Calculated properties

Crystal	Space group	System	Theory	Remark	Result
Ir3NbTi4	Pmmm, #47	-	DFT (r2SCAN)	-	Re(ε) at 633 nm -3.2; imaginary permittivity ε″ at 633 nm 33
Pd2AsO4	P-1	-	DFT (r2SCAN)	-	bulk modulus 57 GPa
orthorhombic cadmium diphosphide	-	platinum atom occupying a phosphorus lattice site (site 1 of 2), 1 out of 32	DFT (r2SCAN)	-	lattice parameter a 9.922 angstrom; cell parameter along the b axis 5.415 angstrom; length of lattice vector c 5.246 angstrom; mean dopant-site bond length (CN = 2) 2.249 angstrom; relative change in mean atomic volume 0.417 %
(H3O)Fe(H5O2)F5·2H2O	Pc, #7	-	hybrid DFT (HSE06)	-	largest absolute integrated magnetization in any Fe atomic sphere 4.10 μB
C10H8CaCuO11	C2/c, #15	-	r²SCAN+rVV10	-	conduction-band effective mass 12.00 mₑ
NbHfC2	R3m, #160	-	hybrid DFT (HSE06)	-	lowest zone-centre optic mode frequency (negative when imaginary) 138.6 1/cm
YAlSe3	Pm	-	r²SCAN and r²SCAN+rVV10	-	low-frequency dielectric constant 11
USc2Ra3O9	P-3m1, #164	-	r²SCAN shifted to the HSE06 gap	-	refractive index n (λ → ∞) 2.04; electronic dielectric constant 4.16; n at 589 nm 2.08; long-wavelength Δn 0.003; birefringence at 589 nm 0.003; Abbe number (νd) 32
InPdEr	P-62m, #189	-	DFT (r2SCAN)	-	superconducting critical temperature Tc at μ* = 0.10 without 4f magnetic moments 3.5 K; superconducting critical temperature Tc at μ* = 0.16 without 4f magnetic moments 1.8 K
CdBH5	C2/c, #15	(001) in-plane biaxial strain of -0.5%	DD-PBE0	-	calculated VBM–CBM gap 4.3 eV
Au3Cd	Pm-3m	-	r²SCAN, harmonic	-	maximum phonon frequency (r2SCAN) 145 1/cm; lowest cell-doubling phonon frequency (r2SCAN, negative if imaginary) 47 1/cm; ω_upper/ω_lower of the lowest phonon gap (r2SCAN, 1 if none) 1; 1D u_rms(Au) at 0 K (r2SCAN) 0.03734 angstrom; centroid of the Au-projected phonon DOS calculated with r2SCAN 73 1/cm; average force constant of the Au atoms from the r2SCAN meta-GGA 73 N/m
BiIrZr	F-43m, #216	-	r²SCAN+SOC	The undoped crystal's own electrons and holes change the coefficient by 10 μV/K or more up to 10¹⁸ per cm³ at 600 K and up to 10¹⁹ at 900 K, and the second set's often at heavier doping and lower temperature too. Those values, of which some even have their sign reversed, hang on the gap, and on giving electrons and holes the same relaxation time. HSE06 gives these bands a gap of 0.77 eV	undoped conductivity σ divided by scattering time τ at 300 K 0.00038 ×10¹⁸ per Ω m s; undoped conductivity σ divided by scattering time τ at 600 K 0.057 ×10¹⁸ per Ω m s; undoped conductivity σ divided by scattering time τ at 900 K 0.38 ×10¹⁸ per Ω m s